hybrid DFT (HSE06) gives In<sub>2</sub>Al<sub>3</sub>P<sub>5</sub> (I-4m2) a calculated widest gap near the Fermi level of 2.059 eV and a calculated gap between filled and empty levels of 2.059 eV.